formula & space group & method & magnetic moment per formula unit [μB] \\
\hline
CuAu-I GaAlAs$_2$ & - & HSEsol & 0.00 \\
ScSi$_2$ & P6/mmm & r2SCAN & 0.00 \\